DFT results

[MACE-MPA-0 (machine-learned potential)] AgBaGe3 [I4mm, #107]: formation enthalpy = -0.3 eV atom⁻¹
[PET-MAD-S 1.6 (machine-learned potential)] Pb3CdS2Se2 [R-3m]: formation enthalpy = -0.7 eV atom⁻¹
[r2SCAN meta-GGA] Au2CuLa3 [Cmmm, #65]: formation enthalpy = -0.6 eV atom⁻¹
[r2SCAN+D4] Cu2CoSnS4 [I-42m]: formation enthalpy = -0.5 eV atom⁻¹
[r2SCAN meta-GGA] U4LuO4S5 [I4/mmm, #139]: formation enthalpy = -2.8 eV atom⁻¹
[r2SCAN meta-GGA] PtCu6In [P-6m2]: formation enthalpy = -0.1 eV atom⁻¹
[RPA@r2SCAN] WTiNa2N4 [I-4, #82]: formation enthalpy = -0.8 eV atom⁻¹
[r2SCAN meta-GGA] Sr3ScRhO6 [R-3c]: formation enthalpy = -2.8 eV atom⁻¹
[r2SCAN meta-GGA] Pb4MgSe5 [C2/m, #12]: formation enthalpy = -0.8 eV atom⁻¹
[SevenNet-l3i5 (machine-learned potential)] Fe2Ni3Co [P2/m, #10]: formation enthalpy = -0.1 eV atom⁻¹
[HSE06 hybrid DFT] Sn2Sb2Se5 [P-3m1, #164]: formation enthalpy = -0.3 eV atom⁻¹ [measured: Sn2Sb2Se5 (phase not stated): formation enthalpy -338.6 kJ/mol (298 K, EMF)]
[r2SCAN+rVV10] RbInBr2 [R-3m]: formation enthalpy = -1.3 eV atom⁻¹
[r2SCAN meta-GGA] stannite-type SnMgCu2S4: formation enthalpy = -0.7 eV atom⁻¹
[r2SCAN+rVV10] Al2SbTe [P-3m1, #164]: formation enthalpy = -0.3 eV atom⁻¹
[r2SCAN+rVV10] Sc4SiTe3 [P2/c]: formation enthalpy = -1.2 eV atom⁻¹
[PET-OMat-S (machine-learned potential)] Co8Mo [I4/mmm, #139]: formation enthalpy = 0.1 eV atom⁻¹
[r2SCAN meta-GGA] Bi5Sb2O12 [C2/m, #12]: formation enthalpy = -1.3 eV atom⁻¹
[HSE06 hybrid DFT] PbY2C [P6_3/mmc, #194]: formation enthalpy = -0.7 eV atom⁻¹
[PET-MAD-S 1.6+D3(BJ) (machine-learned potential)] RhLiRb2F6 [Fm-3m, #225]: formation enthalpy = -2.7 eV atom⁻¹
[rev-vdW-DF2] YSeF [P6_3/mmc, #194] (remark: doubtful: it includes the strain energy of another functional's geometry): formation enthalpy = -3.0 eV atom⁻¹
[DFT-LDA] GaNaGe [P6_3/mmc, #194]: formation enthalpy = -0.1 eV atom⁻¹
[BEEF-vdW] Ba2TaNbO6 [P4/mmm], 1 + 1 superlattice: formation enthalpy = -2.9 eV atom⁻¹
[r2SCAN meta-GGA] PdCd2O4 [P4_122, #91]: formation enthalpy = -1.0 eV atom⁻¹
[r2SCAN meta-GGA] GaIn2Y [P4/mmm, #123]: formation enthalpy = -0.5 eV atom⁻¹